First-principles data

Formula; Space group; Theory; Remark; Result
PrNiSi; I41md; r2SCAN; 4f moments left out; total spin moment 0.00 μB per formula unit
Zr2MnZn3; R-3m; r2SCAN; -; net moment 0.00 μB/formula unit
Pd15Se2; P-4m2; r2SCAN+rVV10; the magnetic order is undecided; magnetic moment per formula unit 3.56 μB
PdV4Nb3; No. 229; LDA; -; total magnetization per formula unit 0.00 μB
Sr2CrRuO6; Cmc21; r2SCAN; -; magnetic moment per formula unit 0.00 μB
CoSc3O6; R-3; r2SCAN; -; net moment 0.00 μB/formula unit
Mo2WO6; No. 136; r2SCANh; -; magnetic moment per formula unit 0.00 μB
KOs(PO4)2; C2/m; r2SCAN; -; net moment per formula unit 0.00 μB
HBO2; No. 5; r2SCAN+D4; -; total magnetic moment per formula unit 0.00 μB
B2 RhGa; Pm-3m; r2SCAN; -; total spin moment 0.00 μB per formula unit
AlInSe3; No. 169; r2SCAN+rVV10; -; magnetic moment 0.00 μB per formula unit
RuMnNb6; No. 139; r2SCAN; -; magnetic moment 0.00 μB per formula unit